r2SCAN gives tetragonal TiTa₂W₅ [I4/mmm] a bulk modulus of 258 GPa.
PBEsol predicts that orthorhombic NbWRuCu [Pmm2] has a bulk modulus of 253 GPa.